- Hg2CdMgSe4 (P3m1): DFT-r2SCAN unit-cell volume 458.2 Å³, number of formula units Z 2
- RuTa3S8 (Imm2): r²SCAN+rVV10 conventional cell volume (Z = 2) 453.6 Å³
- NaKCsP (P-3m1): DFT-HSE06 volume of the conventional unit cell 294.8 Å³, number of formula units Z 2
- RuNbWV (F-43m): PET-OMAD-S (machine-learned potential) volume of the conventional unit cell (16 atoms) 236.8 Å³
- NbTaCs6Po8 (P-43m): DFT-PBEsol cell volume V 774.6 Å³, number of formula units Z 1
- GaZnCo4N2 (P-6m2): DFT-r2SCAN unit-cell volume 80.31 Å³, number of formula units Z 1
- Au3KSe2 (P-3m1): DFT-r2SCAN unit cell volume (6 atoms) 171.1 Å³
- GaBNP (C2/m): HSE06+D3 volume of the conventional unit cell 221.7 Å³, number of atoms in the cell 16